crystal, space group, case, functional, result
Zn4(P2S6)3, C2/m, "(001) surface, ending in 3 S over 2 S, from the bulk band edges", HSE06, surface ionization potential 6.7 eV
tetragonal intermetallic BaMgPt2Ga, I-4m2, -, r2SCAN, "abs. cross section per particle volume (small sphere in water, 400–700 nm) 23 μm²/μm³; abs. cross section per particle volume (small sphere in water, 700–1350 nm) 6.3 μm²/μm³"
ZnRuO4, P2/c, -, r2SCAN, phonon band center 362 1/cm; Debye temp. (from avg. phonon frequency) 694 K; largest frequency gap in the phonon band structure 18 1/cm; E_ZPE 67.3 meV/atom; heat capacity per unit mass at constant volume and 298 K 0.494 kJ/(kg K)
orthorhombic GaO (gallium monoxide), Imm2, uniaxial strain ε = -1% along [010], r2SCAN, "lowest optical phonon frequency at Γ (imaginary shown as negative) 150.7 1/cm; orientationally averaged electronic relative permittivity εr,∞ 4.097; long-wavelength index of refraction (isotropic average) 2.024"
Cr3Si-type Nb3Sb(100) slab, -, -, the study of adsorption in HSE06+D4 (starting from r2SCAN's structures), HSE06-D4 Ead of S -3.40 eV
cubic intermetallic MnAl2, Fd-3m, -, r2SCAN, PDOS(EF) of manganese 3d orbitals per eV per atom of Mn 0.72; PDOS(EF) of aluminum 3p orbitals per eV per atom of Al 0.20
HfTi2N4, Cmcm, electrons, HSE06+SOC, peak τ-scaled power factor σS²/τ at 300 K 2.1 ×10¹⁰ W/(m K² s); peak τ-scaled power factor σS²/τ at 600 K 6.4 ×10¹⁰ W/(m K² s); peak τ-scaled power factor σS²/τ at 900 K 12 ×10¹⁰ W/(m K² s)
monoclinic C8H20N2O9, C2/c, -, r2SCAN+rVV10, me* (DOS) 12 m_e; effective density of states at the conduction band edge at 300 K 1e+21 cm^-3; energy distance from the lowest conduction band to the next 0.00 eV; mh* 5.5 m_e; valence band DOS mass 13 m_e; effective density of states in the valence band at 300 K 1.1e+21 cm^-3
orthorhombic scandium tin arsenide Sc2SnAs, Cmcm, -, r2SCAN, "abs. cross section per particle volume (small sphere in water, 400–700 nm) 12 μm²/μm³; abs. cross section per particle volume (small sphere in water, 700–1350 nm) 5.4 μm²/μm³"
hexagonal intermetallic PrMg2Cu9, P63/mmc, -, r2SCAN, bare Drude plasma energy 3.94 eV; smallest principal Drude plasma energy ħω_p 3.36 eV; first (lowest) plasmon energy 9.87 eV; localized surface plasmon resonance quality factor −ε1/ε2 at 633 nm 1.5; solar absorptance αs (opaque) 24 %; daylight transmission at 10 nm thickness 37 %
Pb2CuBr5, C2/c, -, r2SCAN+rVV10, mean net atomic charge of Pb from Bader analysis 1.18 e; mean net atomic charge of Cu from Bader analysis 0.59 e; mean net atomic charge of Br from Bader analysis -0.59 e
rhombohedral rubidium lutetium sulfide RbLuS2, R-3m, -, r2SCAN+rVV10 shifted to the HSE06 gap, n(E ⊥ c) at 589 nm 2.29; refractive index at 589 nm for light polarized along c 2.19